First-principles data

- AgCu2PS4 (I-42m, no. 121), point defect V_Cu, Δμ at the growth limit of lowest defect ΔH_f: r2SCAN with HSE06 band edges formation energy E_f of the defect with charge 0 for a Fermi level at the top of the valence band 0.57 eV, formation energy E_f of the defect with charge -1 for a Fermi level at the top of the valence band 0.67 eV
- Mg2HgZnS4 (I-42m), Zn vacancy, in the growth that favours it most: r2SCAN with HSE06 band edges (remark: further charges may be stable) formation energy E_f of the defect with charge +4 for a Fermi level at the top of the valence band 0.57 eV, formation energy E_f of the defect with charge +3 for a Fermi level at the top of the valence band 0.72 eV, formation energy E_f of the defect with charge +2 for a Fermi level at the top of the valence band 0.54 eV, formation energy E_f of the defect with charge 0 for a Fermi level at the top of the valence band 2.24 eV, formation energy E_f of the defect with charge -1 for a Fermi level at the top of the valence band 3.63 eV, formation energy E_f of the defect with charge -2 for a Fermi level at the top of the valence band 5.09 eV
- SrGa2Ge2O8 (P21/c, no. 14), point defect Li_Sr, Δμ at the growth limit of lowest defect ΔH_f: r2SCAN with HSE06 band edges formation energy E_f of the defect with charge +2 for a Fermi level at the top of the valence band 2.75 eV, formation energy E_f of the defect with charge 0 for a Fermi level at the top of the valence band 3.02 eV, formation energy E_f of the defect with charge -1 for a Fermi level at the top of the valence band 4.63 eV
- Sr3W2O9 (C2/c), N on O's site, site 8f at 0.16 0.01 0.41, in the growth that favours it most: r2SCAN with HSE06 band edges (remark: further charges may be stable) formation energy E_f of the defect with charge +3 for a Fermi level at the top of the valence band -4.26 eV, formation energy E_f of the defect with charge +2 for a Fermi level at the top of the valence band -2.14 eV, formation energy E_f of the defect with charge +1 for a Fermi level at the top of the valence band 0.15 eV, formation energy E_f of the defect with charge 0 for a Fermi level at the top of the valence band 2.51 eV, formation energy E_f of the defect with charge -1 for a Fermi level at the top of the valence band 3.92 eV
- magnesium beryllium oxide (MgBeO2) (Pna21, no. 33), point defect Be_Mg, Δμ at the growth limit of lowest defect ΔH_f: r2SCAN with HSE06 band edges formation energy E_f of the defect with charge +1 for a Fermi level at the top of the valence band -0.79 eV, formation energy E_f of the defect with charge 0 for a Fermi level at the top of the valence band 0.29 eV
- low-barium disilicate, point defect Al_Si, Δμ at the growth limit of lowest defect ΔH_f: r2SCAN with HSE06 band edges formation energy E_f of the defect with charge +1 for a Fermi level at the top of the valence band 2.11 eV, formation energy E_f of the defect with charge 0 for a Fermi level at the top of the valence band 2.21 eV, formation energy E_f of the defect with charge -1 for a Fermi level at the top of the valence band 3.89 eV
- hafnium triselenide (P21/m, no. 11), point defect O_Se, Wyckoff site 2e at 0.74, 0.25, 0.45, growth conditions giving the lowest defect formation energy: r2SCAN+rVV10 with HSE06 band edges formation energy E_f of the defect with charge 0 for a Fermi level at the top of the valence band 1.65 eV, formation energy E_f of the defect with charge -1 for a Fermi level at the top of the valence band 2.90 eV, formation energy E_f of the defect with charge -2 for a Fermi level at the top of the valence band 4.26 eV
- Lu3B5O12 (Pmna, no. 53), point defect Si_B, 4h position, fractional coordinates 0, 0.46, 0.15, optimal growth conditions for forming this defect: r2SCAN with HSE06 band edges (remark: further charges may be stable) formation energy E_f of the defect with charge +1 for a Fermi level at the top of the valence band -3.40 eV
- BiTa3O9 (P21/m), O vacancy, site 2e at 0.09 0.25 0.98, in the growth that favours it most: r2SCAN with HSE06 band edges (remark: further charges may be stable; By its imaginary polar vibration the perfect crystal would distort at 0 K, and these numbers are for the undistorted form) formation energy E_f of the defect with charge +2 for a Fermi level at the top of the valence band -4.42 eV
- Mg2TeSe (Cm, no. 8), point defect Pm_Mg, Wyck. 2a, frac. coords. 0.75 0 0.21, most defect-favoring growth limit: r2SCAN+rVV10 with HSE06 band edges (remark: further charges may be stable) formation energy E_f of the defect with charge +1 for a Fermi level at the top of the valence band -0.74 eV, formation energy E_f of the defect with charge 0 for a Fermi level at the top of the valence band 1.62 eV, formation energy E_f of the defect with charge -1 for a Fermi level at the top of the valence band 4.90 eV, formation energy E_f of the defect with charge -2 for a Fermi level at the top of the valence band 8.56 eV
- Ge3Sb2O9 (P63/m, no. 176), point defect Sn_Sb, Δμ at the growth limit of lowest defect ΔH_f: r2SCAN+rVV10 with HSE06 band edges formation energy E_f of the defect with charge +1 for a Fermi level at the top of the valence band 0.87 eV, formation energy E_f of the defect with charge 0 for a Fermi level at the top of the valence band 1.90 eV, formation energy E_f of the defect with charge -1 for a Fermi level at the top of the valence band 3.72 eV
- gallium aluminum oxide (GaAl3O6) (R-3, no. 148), point defect Co_Ga, Δμ at the growth limit of lowest defect ΔH_f: r2SCAN with HSE06 band edges formation energy E_f of the defect with charge +3 for a Fermi level at the top of the valence band -1.88 eV, formation energy E_f of the defect with charge +2 for a Fermi level at the top of the valence band -1.85 eV, formation energy E_f of the defect with charge +1 for a Fermi level at the top of the valence band -1.38 eV, formation energy E_f of the defect with charge 0 for a Fermi level at the top of the valence band 0.19 eV, formation energy E_f of the defect with charge -1 for a Fermi level at the top of the valence band 3.92 eV, formation energy E_f of the defect with charge -2 for a Fermi level at the top of the valence band 10.43 eV